ZrGeTe4 (Cmc21), holes by r²SCAN + SOC (remark: The undoped crystal's own electrons and holes change the coefficient by 10 μV/K or more up to 10¹⁹ per cm³ at 600 K and up to 10¹⁹ at 900 K, and the second set's often at heavier doping and lower temperature too. Those values, of which some even have their sign reversed, hang on the gap, and on giving electrons and holes the same relaxation time. r2SCAN usually makes a gap too narrow. HSE06 gives these bands a gap of 0.62 eV) → thermopower S with 1e+18 carriers/cm³ at 300 K 382 uV/K, thermopower S with 1e+19 carriers/cm³ at 300 K 197 uV/K, thermopower S with 1e+20 carriers/cm³ at 300 K 82 uV/K, thermopower S with 1e+21 carriers/cm³ at 300 K 36 uV/K
β′-MoO3 (P21/c), electrons by HSE06 + SOC → thermopower S with 1e+18 carriers/cm³ at 300 K -560 uV/K, thermopower S with 1e+19 carriers/cm³ at 300 K -365 uV/K, thermopower S with 1e+20 carriers/cm³ at 300 K -186 uV/K, thermopower S with 1e+21 carriers/cm³ at 300 K -38 uV/K
PbAl2S4 (Cccm), p-type carriers by HSE06 + SOC → thermopower S with 1e+18 carriers/cm³ at 300 K 620 uV/K, thermopower S with 1e+19 carriers/cm³ at 300 K 422 uV/K, thermopower S with 1e+20 carriers/cm³ at 300 K 230 uV/K, thermopower S with 1e+21 carriers/cm³ at 300 K 71 uV/K
SnSiO3 (R-3), n-type carriers by HSE06 + SOC → thermopower S with 1e+18 carriers/cm³ at 300 K -630 uV/K, thermopower S with 1e+19 carriers/cm³ at 300 K -431 uV/K, thermopower S with 1e+20 carriers/cm³ at 300 K -234 uV/K, thermopower S with 1e+21 carriers/cm³ at 300 K -58 uV/K
Li6Si2O7 (P-421m), holes by HSE06 + SOC (remark: The holes are so heavy that they may hop rather than move in bands, which the calculation assumes) → thermopower S with 1e+18 carriers/cm³ at 300 K 786 uV/K, thermopower S with 1e+19 carriers/cm³ at 300 K 588 uV/K, thermopower S with 1e+20 carriers/cm³ at 300 K 390 uV/K, thermopower S with 1e+21 carriers/cm³ at 300 K 194 uV/K
C6H12MgO14P2 (P-1), holes by HSE06 + SOC (remark: The holes are so heavy that they may hop rather than move in bands, which the calculation assumes) → thermopower S with 1e+18 carriers/cm³ at 300 K 710 uV/K, thermopower S with 1e+19 carriers/cm³ at 300 K 511 uV/K, thermopower S with 1e+20 carriers/cm³ at 300 K 314 uV/K, thermopower S with 1e+21 carriers/cm³ at 300 K 131 uV/K
Zr2Ni2AlSb (I-42d), n-type carriers by r²SCAN + SOC (remark: The undoped crystal's own electrons and holes change the coefficient by 10 μV/K or more up to 10¹⁸ per cm³ at 600 K and up to 10¹⁹ at 900 K, and the second set's often at heavier doping and lower temperature too. Those values hang on the gap, and on giving electrons and holes the same relaxation time. HSE06 gives these bands a gap of 0.71 eV) → thermopower S with 1e+18 carriers/cm³ at 300 K -574 uV/K, thermopower S with 1e+19 carriers/cm³ at 300 K -377 uV/K, thermopower S with 1e+20 carriers/cm³ at 300 K -190 uV/K, thermopower S with 1e+21 carriers/cm³ at 300 K -50 uV/K
rock-salt barium monosulfide (Fm-3m), p-type carriers by HSE06 + SOC → thermopower S with 1e+18 carriers/cm³ at 300 K 597 uV/K, thermopower S with 1e+19 carriers/cm³ at 300 K 401 uV/K, thermopower S with 1e+20 carriers/cm³ at 300 K 227 uV/K, thermopower S with 1e+21 carriers/cm³ at 300 K 117 uV/K
ordered Sc0.25Al0.75N (Cm), n-type carriers by HSE06 + SOC → thermopower S with 1e+18 carriers/cm³ at 300 K -348 uV/K, thermopower S with 1e+19 carriers/cm³ at 300 K -163 uV/K, thermopower S with 1e+20 carriers/cm³ at 300 K -50 uV/K, thermopower S with 1e+21 carriers/cm³ at 300 K -59 uV/K
YS2 (C2/m), electrons by HSE06 + SOC → thermopower S with 1e+18 carriers/cm³ at 300 K -418 uV/K, thermopower S with 1e+19 carriers/cm³ at 300 K -226 uV/K, thermopower S with 1e+20 carriers/cm³ at 300 K -79 uV/K, thermopower S with 1e+21 carriers/cm³ at 300 K -49 uV/K
titanium orthosilicate (F-43m), p-type carriers by r²SCAN + SOC → thermopower S with 1e+18 carriers/cm³ at 300 K 762 uV/K, thermopower S with 1e+19 carriers/cm³ at 300 K 564 uV/K, thermopower S with 1e+20 carriers/cm³ at 300 K 365 uV/K, thermopower S with 1e+21 carriers/cm³ at 300 K 168 uV/K
AgRhS2 (R-3m), p-type carriers by r²SCAN + SOC (remark: The undoped crystal's own electrons and holes change the coefficient by 10 μV/K or more up to 10¹⁸ per cm³ at 600 K and up to 10¹⁹ at 900 K, and the second set's often at heavier doping and lower temperature too. Those values, of which some even have their sign reversed, hang on the gap, and on giving electrons and holes the same relaxation time. r2SCAN usually makes a gap too narrow. HSE06 gives these bands a gap of 1.64 eV) → thermopower S with 1e+18 carriers/cm³ at 300 K 697 uV/K, thermopower S with 1e+19 carriers/cm³ at 300 K 499 uV/K, thermopower S with 1e+20 carriers/cm³ at 300 K 302 uV/K, thermopower S with 1e+21 carriers/cm³ at 300 K 120 uV/K
Al2GeO5 (Cmcm), n-type carriers by HSE06 + SOC → thermopower S with 1e+18 carriers/cm³ at 300 K -390 uV/K, thermopower S with 1e+19 carriers/cm³ at 300 K -201 uV/K, thermopower S with 1e+20 carriers/cm³ at 300 K -62 uV/K
ScSbS3 (P2_1/m), n-type carriers by r²SCAN + SOC (remark: The undoped crystal's own electrons and holes change the coefficient by 10 μV/K or more up to 10¹⁸ per cm³ at 900 K, and the second set's often at heavier doping and lower temperature too. Those values hang on the gap, and on giving electrons and holes the same relaxation time. r2SCAN usually makes a gap too narrow. HSE06 gives these bands a gap of 1.31 eV) → thermopower S with 1e+18 carriers/cm³ at 300 K -513 uV/K, thermopower S with 1e+19 carriers/cm³ at 300 K -317 uV/K, thermopower S with 1e+20 carriers/cm³ at 300 K -141 uV/K, thermopower S with 1e+21 carriers/cm³ at 300 K -21 uV/K
Ag2GaAlSe4 (I-4), n-type carriers by HSE06 + SOC → thermopower S with 1e+18 carriers/cm³ at 300 K -253 uV/K, thermopower S with 1e+19 carriers/cm³ at 300 K -92 uV/K, thermopower S with 1e+20 carriers/cm³ at 300 K -25 uV/K
Zn(NH3)2Se4 (P2_1), p-type carriers by HSE06 + SOC → thermopower S with 1e+18 carriers/cm³ at 300 K 605 uV/K, thermopower S with 1e+19 carriers/cm³ at 300 K 408 uV/K, thermopower S with 1e+20 carriers/cm³ at 300 K 223 uV/K, thermopower S with 1e+21 carriers/cm³ at 300 K 80 uV/K
Sr2FeH6 (Fm-3m), electrons by HSE06 + SOC → thermopower S with 1e+18 carriers/cm³ at 300 K -650 uV/K, thermopower S with 1e+19 carriers/cm³ at 300 K -452 uV/K, thermopower S with 1e+20 carriers/cm³ at 300 K -259 uV/K, thermopower S with 1e+21 carriers/cm³ at 300 K -101 uV/K
half-Heusler LiGaSi, p-type carriers by HSE06 + SOC → thermopower S with 1e+18 carriers/cm³ at 300 K 465 uV/K, thermopower S with 1e+19 carriers/cm³ at 300 K 274 uV/K, thermopower S with 1e+20 carriers/cm³ at 300 K 110 uV/K, thermopower S with 1e+21 carriers/cm³ at 300 K 25 uV/K
MgZn2Te3 (Cc), p-type carriers by HSE06 + SOC → thermopower S with 1e+18 carriers/cm³ at 300 K 480 uV/K, thermopower S with 1e+19 carriers/cm³ at 300 K 286 uV/K, thermopower S with 1e+20 carriers/cm³ at 300 K 117 uV/K, thermopower S with 1e+21 carriers/cm³ at 300 K 32 uV/K
Sr2ZnHfS5 (Cmc21), electrons by r²SCAN + SOC → thermopower S with 1e+18 carriers/cm³ at 300 K -487 uV/K, thermopower S with 1e+19 carriers/cm³ at 300 K -293 uV/K, thermopower S with 1e+20 carriers/cm³ at 300 K -121 uV/K, thermopower S with 1e+21 carriers/cm³ at 300 K -20 uV/K
Ca2NI (P6_3/mmc), p-type carriers by HSE06 + SOC → thermopower S with 1e+18 carriers/cm³ at 300 K 419 uV/K, thermopower S with 1e+19 carriers/cm³ at 300 K 228 uV/K, thermopower S with 1e+20 carriers/cm³ at 300 K 82 uV/K, thermopower S with 1e+21 carriers/cm³ at 300 K 69 uV/K
AgGa5Se4S4 (P-42m), n-type carriers by r²SCAN + SOC (remark: The undoped crystal's own electrons and holes change the coefficient by 10 μV/K or more up to 10¹⁸ per cm³ at 900 K, and the second set's often at heavier doping and lower temperature too. Those values hang on the gap, and on giving electrons and holes the same relaxation time. r2SCAN usually makes a gap too narrow. HSE06 gives these bands a gap of 1.49 eV) → thermopower S with 1e+18 carriers/cm³ at 300 K -297 uV/K, thermopower S with 1e+19 carriers/cm³ at 300 K -124 uV/K, thermopower S with 1e+20 carriers/cm³ at 300 K -54 uV/K
D023 hafnium trialuminide (I4/mmm), n-type carriers by r²SCAN + SOC (remark: The undoped crystal's own electrons and holes change the coefficient by 10 μV/K or more up to 10²¹ per cm³ at 300 K, up to 10²¹ at 600 K and up to 10²¹ at 900 K, and the second set's often at heavier doping and lower temperature too. Those values, of which some even have their sign reversed, hang on the overlap, and on giving electrons and holes the same relaxation time) → thermopower S with 1e+18 carriers/cm³ at 300 K 1 uV/K, thermopower S with 1e+19 carriers/cm³ at 300 K 1 uV/K, thermopower S with 1e+20 carriers/cm³ at 300 K 1 uV/K
half-Heusler YNiBi, n-type carriers by HSE06 + SOC → thermopower S with 1e+18 carriers/cm³ at 300 K -129 uV/K, thermopower S with 1e+19 carriers/cm³ at 300 K -368 uV/K, thermopower S with 1e+20 carriers/cm³ at 300 K -193 uV/K, thermopower S with 1e+21 carriers/cm³ at 300 K -47 uV/K